Within SevenNet-l3i5 (machine-learned potential), Nb3Si in Pm-3m is found to have a cell volume (Z = 1) of 68.15 Å³ and a volume per atom of 17.04 Å³. Within PBE+D3(BJ), BP in P6₃/mmc is found to have a cell volume of 61.50 Å³ and a number of atoms in the cell of 4. the Sr-Pd-In-Ga compound SrPdIn₃Ga in Cm was studied in DFT (PBEsol), where its cell volume (Z = 4) equals 546.6 Å³. Within vdW-DF3-opt2, the W-Pt-Ni compound WPtNi in I4mm is found to have a cell volume of 82.89 Å³ and a number of formula units Z of 2.